orthorhombic Ba2PdO4 [Cmmm] | DFT-r2SCAN (remark: doubtful) | mean electronic relative permittivity: 4.840 | long-wavelength refractive index (mean over directions): 2.200
triclinic Mg4TiSnO8 [P-1] | DFT-HSE06 | calculated band gap: 4.29 eV
AgGaTe2 (110) [I-42d] with a W (110) [Im-3m] overlayer | r²SCAN+rVV10 with HSE06 band edges (remark: this method failed a lab check: a barrier's change between two metals on one substrate) | electron barrier: 0.0750 eV | hole barrier: 0.984 eV
orthorhombic La3InSe6 [Cmc21] | DFT-r2SCAN | electronic permittivity by r2SCAN: 6.69
Ti2CrSn4 [C2/m] | DFT-r2SCAN | largest atomic moment: 3.41 μB | magnetisation: 0.00 T | size of the spin polarisation at Fermi level: 0.00 % | lead of parallel spins over the best other order: -196 meV per magnetic atom
KMn(SeO4)2 [P-1] | r²SCAN and HSE06 | electronic permittivity: 2.93 | ionic permittivity: 4.49 | refractive index: 1.71 | birefringence: 0.144 | reflectance below the gap: 0.069 | electronic polarisability: 16.6 Å³ per formula unit
monoclinic CsAgPuCl5 [C2/c] | r²SCAN+rVV10 | net magnetic moment: 0.62 μB per atom
HfNiPb [F-43m] | r²SCAN0 | calculated smallest direct gap: 2.408 eV
RbFe2F6 [Pnma], at 300 K | r²SCAN+U | lattice thermal conductivity: 1.3 W/(m K) | isotopically pure lattice thermal conductivity: 1.3 W/(m K) | lattice thermal conductivity in 100 nm grains: 1.2 W/(m K) | lattice thermal diffusivity: 0.51 mm²/s | isochoric heat capacity: 2.45 MJ/(m³ K) | heat capacity weighted anharmonic linewidth percent of frequency: 5.2
monoclinic Mg4Ag2Ga3 [C2/m] | DFT-r2SCAN | wavelength (dip in reflectance): 700 nm | reflectance (dip in reflectance): 75 %
half-Heusler NbIrGe | DFT-r2SCAN (remark: signs depend on the cell's orientation) | piezoelectric stress coefficient (e14): -0.13 C/m²
La3RuIn [P63/mmc] | DFT-r2SCAN | states at the Fermi level: 0.49 per eV per atom
Ba2CaP2 [Cmcm] | HSE06 with spin-orbit coupling where it matters, over all directions | mean electron effective mass: 0.40 electron masses
tetragonal La2ScPt4Zn3 [P-4m2] | DFT-r2SCAN | resistivity times mean free path along worst axis: 31.4 ×10⁻¹⁶ Ω m²
monoclinic AuGaSe2 [C2] | r²SCAN+rVV10 | nearest neighbours (Ga–Se): 2.42 Å | nearest neighbours (Au–Se): 2.47 Å
tetragonal AlSbO4 (aluminium antimonate) [I41md] | DFT-r2SCAN | refractive indices for light polarised (across c): 1.895 | refractive indices for light polarised (along c): 1.953
Na (100) [Im-3m] on LuMg (100) [Pm-3m] | r²SCAN+rVV10 | work of separation: 0.877 J/m² | shortest distance across: 3.48 Å | contact potential: -0.584 eV
rhombohedral AgZnIn2 [R-3m], -2.4% biaxial strain in the (0001) plane | DFT-HSE06 | calculated band gap: 0.00 eV
α-aluminum(III) oxide [R-3c], Hf_{Al}–La_{Al} complex | DFT-r2SCAN | binding energy (positive if they attract) (Hf_Al(+1) + La_Al(+1) → Hf_Al–La_Al(+2)): 0.03 eV | binding energy (positive if they attract) (Hf_Al(+1) + La_Al(0) → Hf_Al–La_Al(+1)): 0.41 eV | binding energy (positive if they attract) (Hf_Al(0) + La_Al(0) → Hf_Al–La_Al(0)): 0.61 eV | binding energy (positive if they attract) (Hf_Al(-1) + La_Al(0) → Hf_Al–La_Al(-1)): 0.79 eV
monoclinic PdSeO4 (palladium(II) selenate) [C2/c] | DFT-r2SCAN | strongest Raman line: 408 cm-1 | strongest Raman line percent of area: 20 | strongest Raman line efficiency: 830 ×10⁻⁹ per cm per sr | total Raman efficiency: 4100 ×10⁻⁹ per cm per sr | mean electronic permittivity: 4.09
orthorhombic PtF4 (platinum(IV) fluoride) [Fdd2] | DFT-r2SCAN | largest longitudinal e: 0.31 C/m² | largest longitudinal d: 5.9 pC/N | largest shear d: 6.5 pC/N | size of hydrostatic d: 8.7 pC/N | largest longitudinal g: 178 mV m/N | largest thickness coupling k2: 7.2 %
tetragonal CaLa4Ag5 [P4/mmm] | DFT-r2SCAN (remark: metallic, and in good metals electrons carry most of the heat) | bulk over shear modulus: 2.64 | longitudinal sound speed: 3.29 km/s | transverse sound speed: 1.65 km/s | mean sound speed: 1.85 km/s | Debye temperature: 183 K | minimum lattice thermal conductivity: 0.40 W/(m K)
GaP (gallium monophosphide), Cd_{Ga}–S_{P} complex | DFT-r2SCAN | lowest energy found relative to the nearest pair (charge 0, 4.52 Å apart): 0.45 eV
orthorhombic FePtPd14 [Amm2] | DFT-PBEsol | density of states within about 0.4 eV of the Fermi level: 1.464 states/eV per atom | spin polarisation near the Fermi level: -14.74 % | largest spin moment on one atom: 3.373 μB